DFT results

| Formula | Space group | System | Functional | Result |
|---|---|---|---|---|
| HfFeIrGa | F-43m | - | DFT-r2SCAN | energy above hull 151 meV/atom; cohesive energy 5.79 eV/atom; states at Fermi level 0.04 per eV per atom; unenhanced Sommerfeld coefficient 0.40 mJ/(mol K²); density 14.05 g/cm³; formation energy with spin-orbit coupling -0.542 eV/atom |
| La7Y24GaO48 | R-3 | element: Ga | r2SCAN, harmonic | ratio of the lowest phonon gap's upper edge to its lower (1 if there is no gap) by r2SCAN 1.05; zero-point energy by r2SCAN 56.3 meV per atom; vibrational entropy at 298 K by r2SCAN 1712 J/(mol K); mean frequency of Ga's vibrations by r2SCAN 173 cm⁻¹; mean force constant of Ga by r2SCAN 151 N/m; root-mean-square displacement of Ga along one axis at 0 K by r2SCAN 0.0408 Å |
| Hf3SiC2 | P6_3/mmc | - | DFT-r2SCAN | energy above hull 58 meV/atom; cohesive energy 7.45 eV/atom; states at Fermi level 0.27 per eV per atom; unenhanced Sommerfeld coefficient 3.78 mJ/(mol K²); density 11.2 g/cm³; formation energy with spin-orbit coupling -0.953 eV/atom |
| Ce4PaO10 | I4/m | - | DFT-r2SCAN | energy above hull 0.0 meV/atom; cohesive energy 7.22 eV/atom; states at Fermi level 0.72 per eV per atom; unenhanced Sommerfeld coefficient 25.6 mJ/(mol K²); density 7.80 g/cm³; formation energy with spin-orbit coupling -3.853 eV/atom |
| Co3NiCu2 | P4mm | under biaxial strain of -0.5% in the (001) plane | PBEsol+DMFT | electronic heat capacity coefficient γ 64.32 mJ/(mol K²) |
| Sc12Mg3Hf | P4/mmm | - | DFT-r2SCAN | energy above hull 63 meV/atom; cohesive energy 3.69 eV/atom; states at Fermi level 0.94 per eV per atom; unenhanced Sommerfeld coefficient 35.5 mJ/(mol K²); density 3.37 g/cm³; formation energy with spin-orbit coupling 0.046 eV/atom |
| CoMnS3(010) | P2_1/m | film thickness 6.5 Å | PBEsol+DMFT | electronic heat capacity coefficient γ 25.090 mJ/(mol K²) |
| PdZrF6 | P-31c | - | DFT-r2SCAN | isochoric heat capacity (50 K) 41.6 J/(mol K); isochoric heat capacity (100 K) 92.0 J/(mol K); isochoric heat capacity (200 K) 147.2 J/(mol K); isochoric heat capacity (298 K) 170.4 J/(mol K); isochoric heat capacity (600 K) 191.2 J/(mol K); isochoric heat capacity (1000 K) 196.0 J/(mol K) |
| WMoRh | I4mm | - | DFT-r2SCAN | energy above hull 102 meV/atom; cohesive energy 6.38 eV/atom; states at Fermi level 0.39 per eV per atom; unenhanced Sommerfeld coefficient 2.76 mJ/(mol K²); density 14.08 g/cm³; formation energy with spin-orbit coupling -0.026 eV/atom |
| Cu2MnAlTe4 | I-42m | - | r2SCAN+rVV10 | energy above hull 30 meV/atom; cohesive energy 3.52 eV/atom; states at Fermi level 0.36 per eV per atom; unenhanced Sommerfeld coefficient 6.80 mJ/(mol K²); density 5.49 g/cm³; formation energy with spin-orbit coupling -0.327 eV/atom |
| LaIrIn | P-62m | - | DFT-r2SCAN | energy above hull 0.0 meV/atom; cohesive energy 5.26 eV/atom; states at Fermi level 0.85 per eV per atom; unenhanced Sommerfeld coefficient 5.97 mJ/(mol K²); density 10.61 g/cm³; formation energy with spin-orbit coupling -0.756 eV/atom |
| YbPtAl | Pnma | - | DFT-r2SCAN | energy above hull 0.0 meV/atom; cohesive energy 4.93 eV/atom; states at Fermi level 0.93 per eV per atom; unenhanced Sommerfeld coefficient 6.54 mJ/(mol K²); density 11.31 g/cm³; formation energy with spin-orbit coupling -1.177 eV/atom |